compound & system & theory & remark & segregation energy (from the interior of PtSi) [eV] & shift of the electron barrier (doped less clean) [eV] \\
\hline
Y impurity at the Pt site of the PtSi(110)/Si(111) heterointerface & 1.3×10¹⁴ per cm² & r2SCAN meta-GGA & another sort of site lies lower; a lone dopant may differ; an idealized interface; this method failed its lab check & -1.70 & -0.14 \\